{"formula": "Lu3InS", "sg": "Pm-3m", "xc": "PBEsol", "volume of the conventional unit cell [Å³]": 120.8, "number of formula units Z": 1}
{"formula": "InAlAsP", "sg": "P3m1", "xc": "MACE-MPA-0 (machine-learned potential)", "cell volume [Å³]": 99.49, "number of formula units Z": 1}
{"formula": "Sc4Au4SnGe3", "sg": "P-43m", "xc": "PBEsol", "unit cell volume [Å³]": 244.8, "number of atoms in the cell": 12, "volume per atom [Å³]": 20.40}
{"formula": "InB3N4", "sg": "Pmm2", "xc": "PBE+D3(BJ)", "cell volume V (Z = 1) [Å³]": 89.39, "volume per atom [Å³]": 11.17}
{"formula": "SnGeBi4Te8", "sg": "Cm", "xc": "SevenNet-l3i5+D3(BJ) (machine-learned potential)", "unit cell volume [Å³]": 905.2, "number of formula units Z": 2}
{"formula": "Sr12O11", "sg": "P2/m", "xc": "r2SCAN", "unit cell volume [Å³]": 419.1, "number of atoms in the cell": 23}
{"formula": "A15 V3Pd", "xc": "HSE06", "conventional cell volume [Å³]": 107.7, "number of formula units Z": 2}
{"formula": "Hf3ZrC", "sg": "Pm-3m", "xc": "r2SCAN", "volume of the unit cell (5 atoms) [Å³]": 95.24}
{"formula": "Ti6Ni7Al16", "sg": "Fm-3m", "xc": "r2SCAN", "unit cell volume [Å³]": 1616, "number of formula units Z": 4}
{"formula": "Cu2TeS3", "sg": "P31m", "xc": "r2SCAN+rVV10", "volume of the conventional unit cell [Å³]": 141.4, "number of atoms in the cell": 6, "volume per atom [Å³]": 23.56}
{"formula": "Ir2Sb", "sg": "Fm-3m", "xc": "r2SCAN", "unit cell volume [Å³]": 218.2, "number of atoms in the cell": 12, "volume per atom [Å³]": 18.18}
{"formula": "Mg4PbP2Bi2", "sg": "P4/mmm", "xc": "r2SCAN", "cell volume (Z = 1) [Å³]": 248.5}
{"formula": "Sn2Ge3STe4", "sg": "Cm", "xc": "optB86b-vdW", "volume of the conventional unit cell [Å³]": 559.4, "number of formula units Z": 2}
{"formula": "Sr3Hf2ZrO9", "sg": "P4/mmm", "xc": "SevenNet-0 (machine-learned potential)", "conventional cell volume (Z = 1) [Å³]": 216.0}
{"formula": "Mg3Ni2CuIn3", "sg": "P-62m", "xc": "r2SCAN", "unit-cell volume (Z = 1) [Å³]": 152.5}
{"formula": "Tl2PtI4", "sg": "P4/mmm", "xc": "r2SCAN+rVV10", "cell volume V (7 atoms) [Å³]": 275.9}
{"formula": "WTi5C6", "sg": "P-6m2", "xc": "PBEsol", "unit cell volume [Å³]": 125.4, "number of formula units Z": 1}
{"formula": "Y2(SO4)3 (yttrium sulfate)", "sg": "R-3c", "xc": "r2SCAN", "unit-cell volume (hexagonal axes, 102 atoms) [Å³]": 1745}
{"formula": "HfCu2P2", "sg": "P-3m1", "xc": "r2SCAN", "volume of the unit cell [Å³]": 75.75, "number of formula units Z": 1}
{"formula": "CaZn3O4", "sg": "Amm2", "xc": "PBEsol+D3(BJ)", "unit-cell volume (Z = 2) [Å³]": 212.5}
{"formula": "Mg6IrPd2", "sg": "P-3m1", "xc": "r2SCAN", "unit cell volume [Å³]": 154.1, "number of formula units Z": 1}
{"formula": "Ca3PCl3 perovskite", "xc": "PBEsol", "volume of the unit cell [Å³]": 177.4, "number of formula units Z": 1}
{"formula": "SrPt5Ge3", "sg": "Cmcm", "xc": "r2SCAN", "volume of the unit cell [Å³]": 665.3, "number of atoms in the cell": 36}
{"formula": "ErSCl", "sg": "Pmmn", "xc": "PET-OMat-S+D3(BJ) (machine-learned potential)", "conventional cell volume (6 atoms) [Å³]": 154.3}
{"formula": "SrGeTeO6", "sg": "P312", "xc": "HSE06", "volume of the conventional unit cell [Å³]": 121.3, "number of formula units Z": 1, "volume per atom [Å³]": 13.48}
{"formula": "CuAu3F9", "sg": "C2221", "xc": "r2SCAN", "conventional cell volume [Å³]": 760.2, "number of atoms in the cell": 52}
{"formula": "Ag12Ti5SnS18", "sg": "P21", "xc": "r2SCAN+rVV10", "conventional cell volume [Å³]": 1364, "number of atoms in the cell": 72, "volume per atom [Å³]": 18.95}
{"formula": "Ba7Ag8C32", "sg": "Pmmm", "xc": "r2SCAN+rVV10", "unit cell volume (47 atoms) [Å³]": 790.5, "volume per atom [Å³]": 16.82}
{"formula": "VS2 (vanadium disulfide)", "sg": "P42/mnm", "xc": "PET-OMat-S (machine-learned potential)", "volume of the unit cell (6 atoms) [Å³]": 105.3}
{"formula": "Pb4HgS2Se3", "sg": "R3m", "xc": "PBEsol", "unit cell volume (hexagonal axes, Z = 3) [Å³]": 1024}
{"formula": "W3Mo4", "sg": "Fmm2", "xc": "EAM (force field)", "unit cell volume [Å³]": 441.8, "number of formula units Z": 4}
{"formula": "RbIO3 (rubidium iodate)", "sg": "R3m", "xc": "HSE06", "unit-cell volume (hexagonal axes, Z = 3) [Å³]": 289.5}